Simulation summary

When 3R-CuRhO2 (gap: HSE06, wavelength: 365, period: 100, width: 30, height: 150) is calculated with Meep, on r2SCAN with the gap of HSE06, the wire-grid PER at 365 nm is 15.6 dB and the wire-grid polarizer transmittance at 365 nm is 73 %.

When lithium on the calcium site (LiCa) in Ca2Hf7O16 in R-3, No. 148 is calculated with r2SCAN with HSE06 band edges (remark: further charges may be stable), the unpaired electron count at charge +2 is 1, the unpaired electron count at charge +1 is 0.00 and the unpaired electron count at charge -1 is 0.00.

When CsRbZn8Sb2Te6O32 in P2 is calculated with HSE, the computed band gap Eg is 2.78 eV.

When CsInNbCl6 in C2/c is calculated with r2SCAN+rVV10, the conduction-band effective mass 4° off the bc-plane normal is 2.5 m_0, the me* at 4° from c is 12 m_0 and the electron effective mass along [010] is 25 m_0.